Calculated properties

Formula, Symmetry, Functional, Hyperbolic bandwidth [eV], Average interband ε₂ between 800 and 2500 nm
PdTiZn, #164, DFT (r2SCAN), 0.00, 54
SrAl, Cmcm, DFT (r2SCAN), 0.00, 19
Au4In3Sn3, #8, DFT (r2SCAN), 0.00, 57
Mg3Ga2Al3, P63/mmc, DFT (r2SCAN), 0.00, 97
AgMg2Rh2Zn5, #127, DFT (r2SCAN), 0.00, 52
ordered Ta0.5Nb0.5Mo3, #38, DFT (r2SCAN), 0.00, 40
Ag6InMg8, #148, DFT (r2SCAN), 0.00, 28
La2MgPd4Sn3, P-4m2, DFT (r2SCAN), 0.00, 33
FLa5P4, #79, r²SCAN+rVV10, 0.00, 5.6
CaPdSn4, #65, DFT (r2SCAN), 0.00, 42
AuBa4In2, #139, DFT (r2SCAN), 0.00, 29
Ca3Zn2Sn7, P2/m, DFT (r2SCAN), 0.00, 50
Cu2RhSn, #123, DFT (r2SCAN), 0.00, 23
B4LaV, #191, DFT (r2SCAN), 0.00, 37
PdZn2Zr, #11, DFT (r2SCAN), 0.00, 39
AlAu2CaMg, #119, DFT (r2SCAN), 0.00, 36
AuCaNi, #74, DFT (r2SCAN), 0.00, 48
BaCa2Pt7B2, R-3m, DFT (r2SCAN), 0.00, 44
LaRhGa2Al4, P4/mmm, DFT (r2SCAN), 0.00, 36
Au5Ca4Si2, #10, DFT (r2SCAN), 0.21, 33
AtC2Ca2, #15, DFT (r2SCAN), 0.41, 3.7
CaGe2NiRh, #119, DFT (r2SCAN), 0.00, 29
CuInMg, #189, DFT (r2SCAN), 0.00, 56
BaIn4Pt, #51, DFT (r2SCAN), 0.00, 38